{"formula": "a-H₄₀N₃₀B₂₀Si₁₀ (2.261 g/cc)", "xc": "r2SCAN+rVV10", "remark": "a learned potential made the glass; this method failed its lab check; its conductivities tend to be low", "harmonic Allen-Feldman heat conductivity at room temperature [W/mK]": 0.984, "thermal diffusivity D at room temperature [mm²/s]": 0.454}
{"formula": "a-Si₄₉Te₅₁", "xc": "r2SCAN+rVV10", "remark": "a learned potential made the glass; this method failed its lab check; its conductivities tend to be low", "harmonic Allen-Feldman heat conductivity at room temperature [W/mK]": 0.135, "thermal diffusivity D at room temperature [mm²/s]": 0.117}